Computed values

Formula, Space group, Functional, S NQCC (absolute value) [MHz], Highest nuclear quadrupole resonance frequency of sulfur [MHz]
B2S3, R-3c, r2SCAN+rVV10, 19.6, 9.84